Simulation summary

Crystal & Space group & Method & Result \\
\hline
MoBr$_{2}$Cl$_{2}$ & #12 & r²SCAN+U+rVV10 & Mo-site V$_{zz}$ 14.9 ×10²¹ V/m²; EFG asymmetry parameter η at the Mo site 0.39; abs(C$_{Q}$) for Mo 7.90 MHz; frequency of the uppermost Mo NQR line 2.30 MHz; Cl-site V$_{zz}$ -10.6 ×10²¹ V/m²; EFG asymmetry parameter η at the Cl site 0.73 \\
CaLa$_{2}$Cu & #63 & r²SCAN & Ca-site V$_{zz}$ -1.78 ×10²¹ V/m²; EFG asymmetry parameter η at the Ca site 0.87; abs(C$_{Q}$) for Ca 1.76 MHz; frequency of the uppermost Ca NQR line 0.346 MHz; La-site V$_{zz}$ 4.97 ×10²¹ V/m²; EFG asymmetry parameter η at the La site 0.66 \\
Li3NpTi2Se6 & C2/m & r²SCAN & Ti-site V$_{zz}$ 4.84 ×10²¹ V/m²; EFG asymmetry parameter η at the Ti site 0.53; abs(C$_{Q}$) for Ti 28.9 MHz; frequency of the uppermost Ti NQR line 6.01 MHz \\
La6Pt13In4 & Im-3m & r²SCAN & La-site V$_{zz}$ 8.30 ×10²¹ V/m²; EFG asymmetry parameter η at the La site 0.00; abs(C$_{Q}$) for La 41.3 MHz; frequency of the uppermost La NQR line 8.86 MHz; In-site V$_{zz}$ 21.8 ×10²¹ V/m²; EFG asymmetry parameter η at the In site 0.00 \\
Yb2Co(SO4)2(TeO3)2 & P-1 & r²SCAN+U & Co-site V$_{zz}$ 10.5 ×10²¹ V/m²; EFG asymmetry parameter η at the Co site 0.44; abs(C$_{Q}$) for Co 106 MHz; frequency of the uppermost Co NQR line 22.3 MHz; Te-site V$_{zz}$ -48.8 ×10²¹ V/m²; EFG asymmetry parameter η at the Te site 0.16 \\
BaZnSn$_{3}$ & #107 & r²SCAN & Ba-site V$_{zz}$ -0.51 ×10²¹ V/m²; EFG asymmetry parameter η at the Ba site 0.00; abs(C$_{Q}$) for Ba 2.88 MHz; frequency of the uppermost Ba NQR line 1.44 MHz; Zn-site V$_{zz}$ -0.77 ×10²¹ V/m²; EFG asymmetry parameter η at the Zn site 0.00 \\
Ca6V2N6H & R-3 & r²SCAN & Ca-site V$_{zz}$ 4.25 ×10²¹ V/m²; EFG asymmetry parameter η at the Ca site 0.58; abs(C$_{Q}$) for Ca 4.20 MHz; frequency of the uppermost Ca NQR line 0.868 MHz; V-site V$_{zz}$ 6.31 ×10²¹ V/m²; EFG asymmetry parameter η at the V site 0.48 \\
Sc2Fe3Co & P63/mmc & r²SCAN & Co-site V$_{zz}$ -5.93 ×10²¹ V/m²; EFG asymmetry parameter η at the Co site 0.00; abs(C$_{Q}$) for Co 60.2 MHz; frequency of the uppermost Co NQR line 12.9 MHz \\